DFT results

Q: What does optB88-vdW give for Cs5CuSb2 (R-3m)?
A: The unit cell volume (hexagonal axes) is 1025 Å³ and the number of atoms in the cell is 24.